DFT results

cobalt iridium boride CoIr6B3 (P2_1/m) | r2SCAN | average atomic basin volume of cobalt from Bader analysis 10.7 Å^3 | average atomic basin volume of iridium from Bader analysis 15.4 Å^3 | average atomic basin volume of boron from Bader analysis 5.8 Å^3